DFT results

Q: What does HSEsol give for MoSc3N4 (I-43m)?
A: The unit cell volume is 675.8 Å³ and the number of formula units Z is 8.

Q: What does PET-OMAD-S (machine-learned potential) give for Sn2SrCaO6 (P4/mmm)?
A: The unit cell volume is 131.8 Å³, the number of formula units Z is 1 and the volume per atom is 13.18 Å³.

Task: estimate the PET-OMat-S (machine-learned potential) result for Ir3CoNb2 (C2/m).
Answer: unit cell volume (12 atoms) 183.6 Å³

Task: estimate the r2SCAN+U result for ScNiSr2O6 (Fm-3m).
Answer: unit cell volume 476.0 Å³ and number of formula units Z 4

Task: estimate the LDA result for Ga2Hf (Cmcm).
Answer: unit cell volume (Z = 4) 202.7 Å³

Task: estimate the r²SCAN result for Ga6NPSb4 (Pmm2).
Answer: unit cell volume (12 atoms) 285.1 Å³

Task: estimate the SevenNet-0 (machine-learned potential) result for rock-salt PbSe (Fm-3m).
Answer: unit cell volume (8 atoms) 241.0 Å³

Q: What does WC give for MoVW2 (F-43m)?
A: The unit cell volume (Z = 4) is 240.6 Å³ and the volume per atom is 15.04 Å³.

Task: estimate the PET-OMAD-S+D3(BJ) (machine-learned potential) result for GaSc4YN6 (Pmmm).
Answer: unit cell volume 134.0 Å³ and number of atoms in the cell 12

Task: estimate the MACE-MPA-0+D3(BJ) (machine-learned potential) result for BeCd4Te5 (R3m).
Answer: unit cell volume (hexagonal axes, 30 atoms) 968.9 Å³

Task: estimate the r2SCAN+rVV10 result for C24H22N2O22V2 (P-1).
Answer: unit cell volume 686.2 Å³ and number of formula units Z 1

Q: What does PET-OMAD-S (machine-learned potential) give for VTaSe5 (Pm)?
A: The unit cell volume is 196.8 Å³ and the number of atoms in the cell is 7.

Q: What does MACE-MPA-0 (machine-learned potential) give for Co3ZrTi2 (P4/mmm)?
A: The unit cell volume is 84.78 Å³ and the number of formula units Z is 1.

Q: What does r2SCAN+rVV10 give for Nb2LaSi2C (P4/mmm)?
A: The unit cell volume is 106.0 Å³ and the number of atoms in the cell is 6.

Q: What does AM05 give for K4ICl3 (Pm-3m)?
A: The unit cell volume (8 atoms) is 290.3 Å³.

Q: What does r2SCAN+U give for Bi2CuO7S (C2/c)?
A: The unit cell volume is 1204 Å³ and the number of atoms in the cell is 88.

Q: What does GGA-PBEsol give for SnAuLu (F-43m)?
A: The unit cell volume is 282.0 Å³ and the number of formula units Z is 4.

Q: What does r²SCAN give for Al2Ag3Sr (Pnma)?
A: The unit cell volume is 516.0 Å³ and the number of formula units Z is 4.

Task: estimate the r²SCAN result for V2NaScO7 (C2).
Answer: unit cell volume 299.7 Å³ and number of formula units Z 2

Q: What does r²SCAN give for VPd3 (R-3m)?
A: The unit cell volume (hexagonal axes, Z = 3) is 175.1 Å³.

Q: What does WC give for rhombohedral bismuth (R-3m)?
A: The unit cell volume (hexagonal axes, 6 atoms) is 209.8 Å³.

Q: What does MACE-MPA-0 (machine-learned potential) give for Fe3CrS6 (R-3)?
A: The unit cell volume (hexagonal axes) is 463.0 Å³ and the number of formula units Z is 3.

Q: What does GGA-PBE give for Ge4O5 (I4/m)?
A: The unit cell volume is 266.3 Å³ and the number of formula units Z is 2.

Task: estimate the r2SCAN+rVV10 result for Ni3La2Ge (P-6m2).
Answer: unit cell volume (6 atoms) 119.0 Å³

Task: estimate the r²SCAN result for W3MoCu4O14 (P1).
Answer: unit cell volume 268.2 Å³ and number of atoms in the cell 22

Q: What does r2SCAN+rVV10 give for Ba4As2Te (Pnma)?
A: The unit cell volume is 1114 Å³, the number of formula units Z is 4 and the volume per atom is 39.78 Å³.

Q: What does r2SCAN+U+rVV10 give for RuNiTlCl6 (P312)?
A: The unit cell volume is 232.0 Å³ and the number of formula units Z is 1.

Task: estimate the MACE-MPA-0 (machine-learned potential) result for Nb2FeNaO6 (P4/mmm).
Answer: unit cell volume (Z = 1) 129.3 Å³

Q: What does GGA-PBE give for AuLiTe (Fddd)?
A: The unit cell volume (Z = 16) is 1296 Å³.

Task: estimate the vdW-DF-C09 result for CdZnSr2Ba2 (Amm2).
Answer: unit cell volume 435.5 Å³ and number of atoms in the cell 12

Task: estimate the OFR2 result for Ti2MoPd (Fm-3m).
Answer: unit cell volume (Z = 4) 242.5 Å³

Task: estimate the PET-OMat-S (machine-learned potential) result for Pb2SSe (P3m1).
Answer: unit cell volume 141.0 Å³ and number of formula units Z 1